We ran MACE-MPA-0 (machine-learned potential) on RbTlI2 in R3m and found that its formation energy is -1.20 eV/atom.

We ran r²SCAN on V₆SbP in Pmna and found that its formation energy is -0.47 eV/atom.

We ran r²SCAN on MgBa₂F₆ in P2₁/c and found that its formation energy is -4.02 eV/atom.

We ran MACE-MPA-0 (machine-learned potential) on TaTiGe in P-62m and found that its formation energy is -0.50 eV/atom.

When Hf3ZrO in Cm is calculated with r2SCAN+rVV10, the formation energy is -1.17 eV/atom.

When BiYbBa₂O₆ in R-3 is calculated with r²SCAN, the formation energy is -2.57 eV/atom.

We ran r2SCAN+rVV10 on WTiO₅ in P2₁2₁2₁ and found that its formation energy is -2.76 eV/atom.

We ran r2SCAN+U on CrAlAsO₆ in P-31c and found that its formation energy is -2.11 eV/atom.

We ran r2SCAN+U on UZn₂CsCl₈ in R-3 and found that its formation energy is -1.82 eV/atom.

When Ca16AlGe15O48 in P-1 is calculated with r2SCANh, the formation energy is -2.50 eV/atom.

In the lab, NbOBr3 (phase not stated) shows a formation enthalpy of -179.3 kcal/mol (298 K). When NbOBr₃ in Aem2 is calculated with MS1 (remark: doubtful: it includes the strain energy of another functional's geometry), the formation energy is -1.49 eV/atom.

We ran MACE-MPA-0 (machine-learned potential) on Ta₂PbO₆ in P4/mmm and found that its formation energy is -2.68 eV/atom.

Experiment gives Ba3NpO6 (phase not stated) a formation enthalpy of -3085.6 kJ/mol (single crystal, 298 K). We ran r2SCAN+U on Ba3NpO6 in C2/m and found that its formation energy is -3.18 eV/atom.

When PdNi₃Zr₂HfAs₄ in Pm is calculated with r²SCAN, the formation energy is -0.85 eV/atom.

When La₆Si₂BiTe₃ in C2/m is calculated with r2SCAN+rVV10, the formation energy is -1.46 eV/atom.

We ran r2SCAN+rVV10 on C₈H₁₅NO₆ in P2₁ and found that its formation energy is -0.48 eV/atom.